Calculated properties

Task: estimate the DFT (r2SCAN) result for pyrite cobalt disulfide.
Answer: ω_max 447 cm-1, ⟨ω_ph⟩ 266 cm-1, Θ_D from the first moment of the phonon DOS 510 K, widest gap in the phonon density of states 74 cm-1, zero-point energy (ZPE) 49.5 meV per atom and specific heat at constant volume at 298 K 0.526 kJ/(kg K)

Task: estimate the DFT (r2SCAN) result for CuMgP4O12 [C2/c].
Answer: ω_max 1373 cm-1, highest zone-center longitudinal optical phonon frequency 1368 cm-1, ⟨ω_ph⟩ 528 cm-1, Θ_D from the first moment of the phonon DOS 1012 K, widest gap in the phonon density of states 113 cm-1 and zero-point energy (ZPE) 98.1 meV per atom